{"formula": "V4Pd", "sg": "Fmmm", "xc": "PET-OMat-S (machine-learned potential)", "softest optical mode frequency at q = 0 (negative if unstable) [cm⁻¹]": 22.07}